Y5RuIr2 in Pbam | r2SCAN | principal component of the electric field gradient at the ruthenium site: -9.63 ×10²¹ V/m² | Ru-site field-gradient asymmetry parameter: 0.58 | abs(C_Q) for Ru: 107 MHz | highest Ru NQR frequency: 30.4 MHz
Ru(HF2)F3 in C2/c | r²SCAN+rVV10 | principal component of the electric field gradient at the ruthenium site: 3.21 ×10²¹ V/m² | Ru-site field-gradient asymmetry parameter: 0.91 | abs(C_Q) for Ru: 35.7 MHz | highest Ru NQR frequency: 9.57 MHz | principal component of the electric field gradient at the hydrogen site: 0.86 ×10²¹ V/m² | H-site field-gradient asymmetry parameter: 0.33
Ba2Hf7O16 in R-3 | r2SCAN | principal component of the electric field gradient at the barium site: -10.3 ×10²¹ V/m² | Ba-site field-gradient asymmetry parameter: 0.00 | abs(C_Q) for Ba: 58.8 MHz | highest Ba NQR frequency: 29.4 MHz